compound, symmetry, system, method, result
In3AsSSe2, Pmn21, "Si_As defect, 1 in 4", DFT-r2SCAN, lattice parameter a 4.072 Å; unit-cell edge length b 16.64 Å; lattice constant c 6.034 Å; mean dopant-site bond length (CN = 4) 2.557 Å; ΔV_atom/V_atom -0.311 %
ScHfAu4, -, "(010) film, about 9 Å thick ({100} on the underlying tetragonal axes), with Ag for the outermost Au", DFT-PBEsol, electronic density of states near the Fermi level (within about 0.2 eV) 0.488 states/eV per atom
MgCrF4, C2/c, -, r2SCAN+U, energy above hull (E_hull) 40 meV per atom; D_calc 3.56 g/cm3
Rb3Cd2CrCl9, C2/m, -, r2SCAN+U+rVV10 shifted to the HSE06 gap, calculated absorption onset relative to the band gap 0.15 eV; direct absorption onset at α = 10 μm⁻¹ 5.07 eV; α_direct at λ = 589 nm 0.00 per μm; ideal solar cell efficiency for a 0.5 μm thick absorber with direct absorption only 14.5 %
Ca8Mg2Zn, C2/m, -, DFT-r2SCAN, E_form -0.04 eV per atom
Li6FeF8, Immm, -, r2SCAN+U shifted to the HSE06 gap, direct absorption onset at α = 10 μm⁻¹ 8.95 eV; α_direct at λ = 589 nm 0.00 per μm; ideal solar cell efficiency for a 0.5 μm thick absorber with direct absorption only 0.0 %
CuAu8Al2, P-1, -, DFT-r2SCAN, Cu 3d partial density of states at the Fermi level per eV per Cu atom 0.11; Au 5d partial density of states at the Fermi level per eV per Au atom 0.074; Al 3p partial density of states at the Fermi level per eV per Al atom 0.36
SrMgCr2O8, P-3m1, -, DFT-r2SCAN, absolute value of eQV_zz/h at the magnesium nucleus 3.15 MHz; highest NQR transition frequency for Mg 0.944 MHz; electric field gradient (EFG) Vzz at chromium nuclei 1.64 ×10²¹ V/m²; ηQ(Cr) 0.00; absolute value of eQV_zz/h at the chromium nucleus 5.94 MHz; highest NQR transition frequency for Cr 2.97 MHz
GeSi3, P-6m2, -, SCAN, calculated bandgap energy 0.60 eV
CuMg6CoO8, P4/mmm, -, r2SCAN+U, K/μ 1.50; vl 8.66 km/s; speed of sound (transverse waves) 5.15 km/s; Debye sound velocity vD 5.70 km/s; Debye temperature 805 K; lower limit of lattice thermal conductivity 2.4 W/m·K
Mg8RuSn2, Immm, -, DFT-r2SCAN, E_form -0.11 eV per atom
NaAlI4, Pnma, -, r2SCAN+rVV10, electric field gradient (EFG) Vzz at sodium nuclei -0.35 ×10²¹ V/m²; ηQ(Na) 0.89; absolute value of eQV_zz/h at the sodium nucleus 0.884 MHz; highest NQR transition frequency for Na 0.497 MHz; electric field gradient (EFG) Vzz at aluminum nuclei 0.52 ×10²¹ V/m²; ηQ(Al) 0.96
TaRh6Be5, Immm, -, DFT-r2SCAN, unscreened Drude plasma energy 4.41 eV; lowest bare plasma energy over all polarisations 3.64 eV; lowest volume plasmon energy Ep 15.72 eV; solar absorptance αs (opaque) 44 %; VLT (10 nm film) 25 %; energy width ΔE of the hyperbolic window 0.00 eV
ScHfRuIr, F-43m, 193Ir Mössbauer spectrum, DFT-r2SCAN, isomer shift at Ir nuclei with respect to a metallic Ir absorber 1.29 mm/s; iridium quadrupole splitting Δ 0.00 mm/s
Y5CuPb3, P63/mcm, -, DFT-r2SCAN, D_calc 7.69 g/cm3; energy above the convex hull of competing phases 23 meV per atom; cohesive energy 4.32 eV per atom; DOS at EF 0.68 per eV per atom
Sr2MgH6, P-3m1, "Cr on Mg's site, in equilibrium with the phases into which the crystal would decompose", r2SCAN with HSE06 band edges, formation energy E_f of the defect with charge -2 for a Fermi level at the top of the valence band 8.89 eV